{"compound": "Al4Pt3Co", "space_group": "R3", "system": "under an applied pressure of 6 GPa", "method": "r2SCAN", "lowest optical phonon at the zone centre (negative if imaginary) [cm⁻¹]": 104.0}
{"compound": "CaYZn4", "space_group": "Immm", "method": "HSE06", "lowest optical phonon at the zone centre (negative if imaginary) [cm⁻¹]": -41.24}
{"compound": "ZrHfBr8", "space_group": "P2", "method": "rVV10", "lowest optical phonon at the zone centre (negative if imaginary) [cm⁻¹]": 31.94}
{"compound": "V4TiZr3Ge4", "space_group": "I4mm", "method": "PBEsol", "lowest optical phonon at the zone centre (negative if imaginary) [cm⁻¹]": 121.5}
{"compound": "Sr3GeO", "space_group": "Imma", "method": "MACE-MPA-0 (machine-learned potential)", "lowest optical phonon at the zone centre (negative if imaginary) [cm⁻¹]": 18.38}
{"compound": "Ti3TaCoAl5", "space_group": "P4mm", "method": "PET-OMat-S (machine-learned potential)", "lowest optical phonon at the zone centre (negative if imaginary) [cm⁻¹]": 65.99}
{"compound": "Pb3ZnS3Se", "space_group": "R3m", "method": "r2SCAN", "lowest optical phonon at the zone centre (negative if imaginary) [cm⁻¹]": -50.40}
{"compound": "CoAl2", "space_group": "I4/mmm", "method": "MACE-MPA-0 (machine-learned potential)", "lowest optical phonon at the zone centre (negative if imaginary) [cm⁻¹]": 212.1}
{"compound": "Ga4Hf2Er", "space_group": "I4/mmm", "method": "MACE-MPA-0 (machine-learned potential)", "lowest optical phonon at the zone centre (negative if imaginary) [cm⁻¹]": 11.81}
{"compound": "BaCaBeSb2", "space_group": "Cmc21", "system": "-0.8% biaxial strain in the (100) plane", "method": "r2SCAN", "lowest optical phonon at the zone centre (negative if imaginary) [cm⁻¹]": 54.62}
{"compound": "Sn7Ge5Pb2", "space_group": "Cm", "method": "PET-MAD-S 1.6 (machine-learned potential)", "lowest optical phonon at the zone centre (negative if imaginary) [cm⁻¹]": 27.68}
{"compound": "chalcopyrite beryllium silicon nitride", "system": "+2% biaxial strain parallel to (110)", "method": "PBEsol", "lowest optical phonon at the zone centre (negative if imaginary) [cm⁻¹]": 427.6, "mean lattice thermal conductivity at 300 K [W/(m K)]": 134.3, "lattice thermal conductivity across the c axis at 300 K [W/(m K)]": 126.1, "lattice thermal conductivity along the c axis at 300 K [W/(m K)]": 150.8, "mean lattice thermal conductivity at 300 K with a single isotope of each element [W/(m K)]": 139.7}
{"compound": "CdRu3SiGe", "space_group": "I4/mmm", "system": "at the lattice parameters of Ru3ZnSiGe", "method": "PET-OMat-S (machine-learned potential)", "lowest optical phonon at the zone centre (negative if imaginary) [cm⁻¹]": 19.71}
{"compound": "Zr4NiPd", "space_group": "P4/mmm", "method": "PBEsol", "lowest optical phonon at the zone centre (negative if imaginary) [cm⁻¹]": 71.70}
{"compound": "silicon (Si)", "space_group": "Ia-3", "system": "(110) biaxial strain, ε∥ = +1.5%, ε⊥ = 0", "method": "r2SCAN", "remark": "doubtful: differences from other cells or methods may come from unequal k-meshes, smearings or other settings", "lowest optical phonon at the zone centre (negative if imaginary) [cm⁻¹]": 175.7}
{"compound": "NbTaSr2F14", "space_group": "Pm", "system": "+0.75% biaxial strain parallel to (001)", "method": "PBEsol", "lowest optical phonon at the zone centre (negative if imaginary) [cm⁻¹]": 54.04, "mean electronic relative permittivity": 2.547, "long-wavelength refractive index (mean over directions)": 1.596}
{"compound": "NiTiSi", "space_group": "C2/m", "method": "PBEsol", "lowest optical phonon at the zone centre (negative if imaginary) [cm⁻¹]": 131.3, "electron-phonon coupling constant λ": 0.449, "electrons' mean free path at 300 K [nm]": 3.101}
{"compound": "OsOBr2", "space_group": "Immm", "method": "vdW-DF-cx", "lowest optical phonon at the zone centre (negative if imaginary) [cm⁻¹]": 88.63}
{"compound": "bismuth oxytelluride (Bi2O2Te)", "space_group": "I4/mmm", "method": "MACE-MPA-0 (machine-learned potential)", "lowest optical phonon at the zone centre (negative if imaginary) [cm⁻¹]": 34.67}
{"compound": "MnSnBa2O6", "space_group": "Fm-3m", "method": "HSE06", "remark": "not the ground state", "lowest optical phonon at the zone centre (negative if imaginary) [cm⁻¹]": 133.4}
{"compound": "Hg6S2SeTe3", "space_group": "P3m1", "method": "Stillinger-Weber (force field)", "lowest optical phonon at the zone centre (negative if imaginary) [cm⁻¹]": 20.18}
{"compound": "ZnAl2O4 spinel", "space_group": "Fd-3m", "system": "-0.75% uniaxial strain along [110]", "method": "r2SCAN", "lowest optical phonon at the zone centre (negative if imaginary) [cm⁻¹]": 192.8}
{"compound": "AlLaLi2O4", "space_group": "I-42m", "method": "r2SCAN+D3(BJ)", "lowest optical phonon at the zone centre (negative if imaginary) [cm⁻¹]": 188.3, "mean electronic relative permittivity": 3.551, "long-wavelength refractive index (mean over directions)": 1.884, "birefringence (extraordinary less ordinary index)": 0.039}
{"compound": "Hg3MgTeSe3", "space_group": "Cm", "method": "PBEsol", "lowest optical phonon at the zone centre (negative if imaginary) [cm⁻¹]": 21.56}